Computed values

| formula | symmetry | case | method | result |
|---|---|---|---|---|
| Ba2SnTe2Se2 | P21/m | (001) surface, ending in Ba over Te, from the bulk band edges | r²SCAN+rVV10 | E_vac − E_VBM 3.68 eV |
| La2Ni3MnGe4 | P-4m2 | In substituting for Ge (site 1 of 3), 1 in 16 | PET-OMat-S (machine-learned potential) | substitutional energy 0.91 eV |
| AgCu2MnS4 | I-42m | - | r²SCAN | magnetization 0.15 T; spin polarization P at the Fermi energy 97 % |
| NaCl-type BiNd | - | (110) surface, outermost layer BiNd, subsurface BiNd | r²SCAN+rVV10 | outward relaxation of surface Nd atoms relative to the slab center -0.21 angstrom; outward relaxation of surface Bi atoms relative to the slab center 0.17 angstrom |
| Al2Ca3P4 | C2/c, no. 15 | Al(i) | r²SCAN with HSE06 band edges | number of singly occupied orbitals in the +3 charge state 0.00; number of singly occupied orbitals in the +2 charge state 1; number of singly occupied orbitals in the 0 charge state 1; number of singly occupied orbitals in the -1 charge state 0.00 |
| CsMgS3Sc | Cmcm, no. 63 | - | r²SCAN+rVV10 | distance to the convex hull 38 meV atom⁻¹; cohesive energy 4.54 eV/atom; crystallographic density Dx 3.20 g cm⁻³ |
| Er2K3LaSe6 | C2/m, no. 12 | - | r²SCAN+rVV10 | minimum erbium–selenium bond distance d_min 2.86 angstrom; minimum lanthanum–selenium bond distance d_min 2.99 angstrom; minimum potassium–selenium bond distance d_min 3.21 angstrom |
| Y6CO5 | C2/m | - | r²SCAN | intraband plasma frequency 5.40 eV; root mean square (RMS) electron velocity on the Fermi surface 7.72 ×10⁵ m/s; ρ·λ 13.5 ×10⁻¹⁶ Ω m²; min. plasma freq. 5.25 eV; largest intraband plasma frequency 5.57 eV; product of bulk resistivity and mean free path (ρ0λ) along the optimal axis 12.8 ×10⁻¹⁶ Ω m² |